First-principles data

compound; symmetry; functional; result
TiCoCu2; #99; DFT-PBEsol; unit-cell volume (4 atoms) 48.39 Å³
B2 TiCo; #221; vdW-DF-cx; "cell volume 25.46 Å³; number of atoms in the cell 2; volume per atom 12.73 Å³"
Fe5Pt4; I4/mmm; DFT-r2SCAN; "conventional cell volume 248.2 Å³; number of atoms in the cell 18"
Ba9La2S12; #12; r2SCAN+rVV10; "unit cell volume 1489 Å³; number of formula units Z 2"
BaSr2CaS4; #65; PET-OMat-S (machine-learned potential); unit cell volume (16 atoms) 448.9 Å³
Rh3In4; #166; DFT-PBEsol; "cell volume (hexagonal axes) 378.4 Å³; number of formula units Z 3; volume per atom 18.02 Å³"
BaMgCuAs2; I-4m2; DFT-r2SCAN; "unit cell volume (Z = 2) 230.5 Å³; volume per atom 23.05 Å³"
NbPt2Cu; #59; DFT-r2SCAN; "unit cell volume (Z = 2) 119.0 Å³; volume per atom 14.87 Å³"